At the DFT-r2SCAN level, SrLa2ZrO6 (R3) shows a shear elastic modulus of 48.3 GPa, an elastic modulus of 126 GPa, a Poisson ratio of 0.31, a calculated density of 5.73 g/cm^3, a modulus of hydrostatic compression of 101 GPa and a universal anisotropy index A^U of 0.52.